{"compound": "HfNb3Pt8", "space_group": "Immm", "method": "SevenNet-l3i5 (machine-learned potential)", "lowest zone-center optical phonon frequency (negative if imaginary) [1/cm]": 11.24}
{"compound": "PdMn8", "space_group": "I4/mmm", "system": "at the lattice parameters of PdNi8", "method": "PET-OMat-S (machine-learned potential)", "lowest zone-center optical phonon frequency (negative if imaginary) [1/cm]": 130.9}
{"compound": "silver aluminate", "space_group": "P6_3/mmc", "system": "+1% isotropic strain within the (0001) plane", "method": "r2SCAN", "lowest zone-center optical phonon frequency (negative if imaginary) [1/cm]": 47.79, "Tr(κ_L)/3 at 300 K [W/(m K)]": 37.11, "κ_lat ⊥ c at 300 K [W/(m K)]": 38.65, "lattice thermal conductivity κ_L along c at 300 K [W/(m K)]": 34.02, "lattice thermal conductivity (κ_xx + κ_yy + κ_zz)/3 at 300 K with one isotope per element [W/(m K)]": 37.56}
{"compound": "magnesium gallium selenide", "space_group": "P-42m", "method": "HSE06", "lowest zone-center optical phonon frequency (negative if imaginary) [1/cm]": 82.02}
{"compound": "Sr2CuZn", "space_group": "R3m", "method": "MACE-MPA-0 (machine-learned potential)", "lowest zone-center optical phonon frequency (negative if imaginary) [1/cm]": 69.57}
{"compound": "Ta3Rh5", "space_group": "Cmmm", "system": "+1.6% biaxial strain in the (001) plane, other dimensions held", "method": "MACE-MPA-0 (machine-learned potential)", "lowest zone-center optical phonon frequency (negative if imaginary) [1/cm]": 77.09}
{"compound": "Ga2In2TeS3Se2", "space_group": "P1", "method": "PBEsol", "lowest zone-center optical phonon frequency (negative if imaginary) [1/cm]": 40.72}
{"compound": "H4SnP2F2", "space_group": "C2/m", "system": "-3% isotropic strain within the (001) plane", "method": "LDA", "lowest zone-center optical phonon frequency (negative if imaginary) [1/cm]": 40.71}
{"compound": "Hf4Cr", "space_group": "I4/m", "system": "at the lattice parameters of Hf4W", "method": "MACE-MPA-0 (machine-learned potential)", "lowest zone-center optical phonon frequency (negative if imaginary) [1/cm]": 34.80}
{"compound": "CaCuPtSi2", "space_group": "I-4m2", "method": "HSE12", "lowest zone-center optical phonon frequency (negative if imaginary) [1/cm]": 94.79}
{"compound": "ordered Mg0.8Zn0.2O", "space_group": "R-3m", "system": "at p = 6 GPa", "method": "PBEsol", "lowest zone-center optical phonon frequency (negative if imaginary) [1/cm]": 115.0, "Tr(κ_L)/3 at 300 K [W/(m K)]": 18.00, "κ_lat ⊥ c at 300 K [W/(m K)]": 22.06, "lattice thermal conductivity κ_L along c at 300 K [W/(m K)]": 9.874, "lattice thermal conductivity (κ_xx + κ_yy + κ_zz)/3 at 300 K with one isotope per element [W/(m K)]": 19.21}
{"compound": "lead sulfide", "space_group": "P2_1/m", "method": "HSE06", "lowest zone-center optical phonon frequency (negative if imaginary) [1/cm]": 27.22}
{"compound": "Hf2CrAuC", "space_group": "P4/mmm", "system": "at p = 4 GPa", "method": "r2SCAN", "lowest zone-center optical phonon frequency (negative if imaginary) [1/cm]": 88.18}
{"compound": "K2NiF4-type dicalcium silicate", "method": "r²SCAN+D4", "lowest zone-center optical phonon frequency (negative if imaginary) [1/cm]": 204.5, "average ε_∞": 3.499, "orientationally averaged refractive index in the long-wavelength limit": 1.871, "birefringence Δn (n_e − n_o)": 0.007, "experiment": "Ca2SiO4 (larnite, P21/c): size of the birefringence 0.023 (at 589 nm); Ca2SiO4 (β (larnite), P21/c): refractive index 1.715 (at 589 nm)"}
{"compound": "Ta4GaSi", "space_group": "I422", "method": "MACE-MPA-0 (machine-learned potential)", "lowest zone-center optical phonon frequency (negative if imaginary) [1/cm]": 70.26}
{"compound": "LaYGa2In2", "space_group": "P-3m1", "method": "PET-OMAD-S (machine-learned potential)", "lowest zone-center optical phonon frequency (negative if imaginary) [1/cm]": 67.47}
{"compound": "zinc-blende GaAs", "space_group": "F-43m", "system": "+1.2% uniaxial strain along [111]", "method": "GFN1-xTB (tight binding)", "lowest zone-center optical phonon frequency (negative if imaginary) [1/cm]": 206.2}
{"compound": "TiRhCuGa", "space_group": "F-43m", "system": "(111) biaxial strain, ε_∥ = +2.4%, ε_⊥ = 0", "method": "PBEsol", "lowest zone-center optical phonon frequency (negative if imaginary) [1/cm]": 89.12}
{"compound": "ordered In0.5Al0.25Ga0.25P0.5Sb0.5", "space_group": "Cm", "method": "PBEsol", "lowest zone-center optical phonon frequency (negative if imaginary) [1/cm]": 38.19}
{"compound": "LaHgSbO", "space_group": "P4/nmm", "system": "on the lattice of LaHgAsO", "method": "HSE06", "lowest zone-center optical phonon frequency (negative if imaginary) [1/cm]": 51.04}
{"compound": "NbMo4Si", "space_group": "Amm2", "system": "uniaxial strain ε = +1% along [001]", "method": "PET-OMat-S (machine-learned potential)", "lowest zone-center optical phonon frequency (negative if imaginary) [1/cm]": 85.51}
{"compound": "Ni2Cu2Sn3", "space_group": "Amm2", "method": "r2SCAN", "lowest zone-center optical phonon frequency (negative if imaginary) [1/cm]": 51.28}
{"compound": "cubic manganese hexafluorozirconate", "method": "HSE06", "lowest zone-center optical phonon frequency (negative if imaginary) [1/cm]": 28.03}
{"compound": "L21 TaCo2Al", "method": "HSE06", "lowest zone-center optical phonon frequency (negative if imaginary) [1/cm]": 195.8}